crystal  symmetry  functional  unit cell volume [Å³]  number of formula units Z
Mg5Y  #123  BEEF-vdW  145.5  1